r2SCAN meta-GGA gives Hf15Zr (P-6m2) an EFG tensor eigenvalue V$_{zz}$ for Zr of 4.55 ×10²¹ V/m², a η of the EFG at Zr of 0.00, an unsigned quadrupole coupling constant (QCC) of Zr of 19.3 MHz and a highest Zr NQR frequency of 5.80 MHz.

r2SCAN+U predicts that SrV2O5 (Pmmn) (at 600 K) has a κ$_{lat}$ (a axis) of 5.0 W m-1 K-1, a LTC along the b-axis of 3.9 W m-1 K-1 and a κ$_L$ along c of 2.4 W m-1 K-1.

r2SCAN meta-GGA predicts that Zn$_2$Cu$_5$Ge (I4/mmm) has a formation enthalpy of 0.0 eV per atom.

r2SCAN meta-GGA predicts that IrMg$_2$ (I4/mcm) has a width of the hyperbolic region of 0.00 eV and an interband ε$_2$ averaged over 800–2500 nm of 12.

r2SCAN meta-GGA predicts that Na$_3$InP$_2$O$_8$ (C2/m) has a Fröhlich effective mass for holes of 2.3 mₑ and an electron Fröhlich mass of 0.54 mₑ.

GGA-PBEsol predicts that Ti$_2$ZrScAs$_2$ (I4mm) (on the lattice of ScZrTi2Sb2) has a lowest zone-centre optic mode frequency (negative when imaginary) of 110.1 1/cm.

HSE06 hybrid DFT predicts that V$_5$Ca$_3$O$_{12}$ (C2/c) has a size of the largest magnetic moment inside any vanadium atomic sphere of 1.55 μB.

r2SCAN meta-GGA gives CsOsF$_6$ (cesium hexafluoroosmate(V)) (R-3m) a mean atomic volume of 19 Å^3/atom.

r2SCAN meta-GGA gives the (001) surface of La2C2Cl (C2/c) (ending in Cl over La and, on the other side, ending in La over C) a surface energy γ̄ (mean of top and bottom surfaces) of 1.00 J/m^2 and a mean tensile surface stress τ (in-plane average) of 0.9 N/m.

r2SCAN meta-GGA predicts that Ni$_2$CeSi$_2$ (I4/mmm) has a R(450 nm) of 34 %, a R(550 nm) of 43 %, a R(633 nm) of 54 % and a R(650 nm) of 55 %.

r2SCAN meta-GGA predicts that Rb$_6$Ge$_2$O$_7$ (P2$_1$/c) has a mean Bader effective charge Q$_B$ of Rb of 0.84 e, a mean Bader effective charge Q$_B$ of Ge of 2.36 e and a mean Bader effective charge Q$_B$ of O of -1.39 e.

r2SCAN meta-GGA predicts that BiGd$_3$Pb$_4$O$_{14}$ (R-3m) has an effective DOS N$_v$ (T = 300 K) of 7.5e+19 per cm³, a splitting between the top valence band and the next same-spin band of 0.00 eV and an energy separation between the spin-up and spin-down valence-band maxima of 0.06 eV.